Compound & System & Theory & Charge-state transition level (0/1-) referenced to the VBM [eV] & Charge-state transition level (0/1-) under the CBM [eV] & Charge-state transition level (1-/2-) referenced to the VBM [eV] & Charge-state transition level (1-/2-) under the CBM [eV] & Charge-state transition level (2-/3-) referenced to the VBM [eV] & Charge-state transition level (2-/3-) under the CBM [eV] \\
\hline
α-germanium & $\mathrm{v_{Ge}}$-$\mathrm{B_{Ge}}$ associate & DFT-HSE06 & 0.16 & 0.59 & 0.41 & 0.34 & 0.62 & 0.13 \\